Computed values

crystal & symmetry & system & method & result \\
\hline
CsPd5BiS2 & P4/mmm & - & PBEsol & current spin polarization (I_maj − I_min)/(I_maj + I_min) 0.0 %; range of the plasma energy ħω_p over all directions (highest minus lowest) 3.70 eV \\
rock-salt NaCl & #225 & biaxial ε∥ = -1.5%, (001) plane & LDA & frequency of the lowest Γ-point optical mode (negative values denote imaginary frequencies) 185.0 1/cm \\